Simulation summary

Q: What does r2SCAN meta-GGA give for B3Rh7 [P6_3mc]?
A: The volume is 11.6 Å³ per atom.